{"compound": "Rh3TmC", "space_group": "Pm-3m", "method": "r2SCAN", "nearest neighbours (Rh–C) [Å]": 2.06, "nearest neighbours (Tm–Rh) [Å]": 2.91}
{"compound": "Al3Ir2Fe", "space_group": "P4/mmm", "method": "r2SCAN", "site moments (Fe) [μB]": 0.13}
{"compound": "Pt7Pd3Mn2", "space_group": "Fmmm", "method": "r2SCAN", "volume [Å³ per atom]": 15.0}
{"compound": "CeAgCs2Cl6", "space_group": "Fm-3m", "method": "r2SCAN+U", "site moments (Ce) [μB]": 0.99}